DFT results

H3S2 [P1]; PBEsol+D3(BJ); unit cell volume (10 atoms) 124.9 Å³
Zn2S3 [P21]; r2SCAN+rVV10; unit cell volume 1612 Å³; number of formula units Z 16; volume per atom 20.15 Å³
Fe5CoNi [Cm]; PET-OMat-S (machine-learned potential); unit cell volume (14 atoms) 161.7 Å³
V2Mo2O11 [C2]; r2SCAN+U; unit cell volume 434.4 Å³; number of formula units Z 2
Gd3InO [P-4m2]; DFT (PBEsol); unit cell volume (Z = 1) 108.8 Å³
TiTe2 [Fd-3m]; MS0; unit cell volume (48 atoms) 1357 Å³; volume per atom 28.27 Å³
BeCl2 [Pa-3]; r2SCAN0; unit cell volume (72 atoms) 1678 Å³
Ti4Nb2S9 [P-3m1]; r2SCAN+rVV10; unit cell volume (15 atoms) 267.0 Å³